Within r2SCAN+D3(BJ), orthorhombic HgTe (mercury telluride) in Pnma is found to have a cell volume of 266.7 Å³, a number of atoms in the cell of 8 and a volume per atom of 33.34 Å³.